With r2SCAN meta-GGA, we obtain for Zn4Cu9Ca (space group I4/mcm) a unit cell volume of 780.6 Å³, a number of atoms in the cell of 56 and a volume per atom of 13.94 Å³. With DFT-LDA, we obtain for Sc2PN (space group P4/mmm) a volume of the unit cell of 57.51 Å³ and a number of formula units Z of 1. Calculations on InSc3O6 (space group Ia-3) with HSE06 hybrid DFT yield a unit cell volume of 973.6 Å³ and a number of atoms in the cell of 80. With MS-PBEl, we obtain for TaIrCu3Ni (space group R3m) a unit cell volume (hexagonal axes) of 221.0 Å³ and a number of formula units Z of 3. Calculations on Ca2FeO3 (space group P-3m1) with r2SCAN meta-GGA yield a volume of the conventional unit cell of 73.53 Å³, a number of atoms in the cell of 6 and a volume per atom of 12.25 Å³. With MACE-MPA-0 (machine-learned potential), we obtain for CuSrBaSb2 (space group Cmc21) a volume of the conventional unit cell of 685.2 Å³ and a number of formula units Z of 4. With r2SCAN meta-GGA, we obtain for ZnNi5Se (space group P4/mmm) a unit cell volume (7 atoms) of 84.11 Å³. With r2SCAN meta-GGA, we obtain for BiAlTeO6 (space group P-31c) a cell volume (Z = 2) of 224.1 Å³ and a volume per atom of 12.45 Å³. With r2SCAN+rVV10, we obtain for HfZr2S2Se4 (space group P3m1) a volume of the conventional unit cell of 220.9 Å³ and a number of formula units Z of 1. With SevenNet-l3i5 (machine-learned potential), we obtain for Sb3Ga2N5 (space group I-4m2) a volume of the unit cell (Z = 2) of 313.8 Å³. Calculations on Zn2Co2Ca3P4 (space group P-3m1) with GGA-PBE yield a conventional cell volume (Z = 1) of 202.5 Å³ and a volume per atom of 18.41 Å³. With MACE-MPA-0 (machine-learned potential), we obtain for AlAgO2 (space group Pna21) a conventional cell volume of 212.3 Å³, a number of atoms in the cell of 16 and a volume per atom of 13.27 Å³. With GGA-PBEsol, we obtain for Cd3MgS4 (space group P-4m2) a unit cell volume of 192.8 Å³ and a number of formula units Z of 1. Calculations on BaBiO5N (space group Cm) with r2SCAN meta-GGA yield a volume of the unit cell (Z = 4) of 532.2 Å³ and a volume per atom of 16.63 Å³. Calculations on bcc Ni with GGA-PBEsol yield a cell volume of 20.98 Å³ and a number of atoms in the cell of 2. Calculations on NiPd2CoFe3Mn (space group C2/m) with MACE-MPA-0 (machine-learned potential) yield a unit cell volume (Z = 2) of 206.9 Å³. Calculations on AuKICl (space group Cm) with GGA-PBEsol yield a unit cell volume of 355.8 Å³, a number of atoms in the cell of 8 and a volume per atom of 44.47 Å³. With r2SCAN meta-GGA, we obtain for GaCa2N (space group Cmcm) a unit cell volume of 325.1 Å³ and a number of formula units Z of 4. Calculations on TiPtO4 (space group Imm2) with SCAN+rVV10 yield a volume of the unit cell (48 atoms) of 508.6 Å³. With r2SCAN meta-GGA, we obtain for ZnBa2O3 (space group Pnma) a cell volume (Z = 4) of 411.5 Å³. Calculations on CaY2Au2AgIn3 (space group Imm2) with r2SCAN meta-GGA yield a unit-cell volume (36 atoms) of 829.7 Å³. Calculations on UPd5Al2 (space group I4/mmm) with r2SCAN meta-GGA yield a unit cell volume (Z = 2) of 257.7 Å³. With r2SCAN meta-GGA, we obtain for CoMnSrGe2 (space group P4/nmm) a cell volume V (Z = 2) of 189.0 Å³. Calculations on α-VSr2O4 with GGA-PBEsol yield a volume of the conventional unit cell (14 atoms) of 180.2 Å³. With GGA-PBEsol, we obtain for BaGe2Si2 (space group P-3m1) a unit cell volume of 118.0 Å³ and a number of atoms in the cell of 5. With r2SCAN+U, we obtain for Rb2VO8P2 (space group P212121) a cell volume of 836.7 Å³ and a number of formula units Z of 4. With PET-OMat-S (machine-learned potential), we obtain for Zn3P2 (space group Pn-3m) a volume of the unit cell of 187.0 Å³ and a number of atoms in the cell of 10. With optPBE-vdW, we obtain for CdAl5Fe (space group Ama2) a conventional cell volume of 455.0 Å³, a number of formula units Z of 4 and a volume per atom of 16.25 Å³. With N12, we obtain for B20 CoSi (space group P213) a volume of the conventional unit cell of 86.08 Å³ and a number of atoms in the cell of 8. With SevenNet-0 (machine-learned potential), we obtain for IrRu7 (space group I4/mmm) a unit-cell volume (16 atoms) of 226.1 Å³ and a volume per atom of 14.13 Å³. Calculations on In2SiSe5 (space group P-1) with r2SCAN+rVV10 yield a unit cell volume of 805.4 Å³ and a number of atoms in the cell of 32. With HSE06 hybrid DFT, we obtain for SrPb2Te2Se (space group C2) a unit cell volume (Z = 4) of 810.2 Å³ and a volume per atom of 33.76 Å³.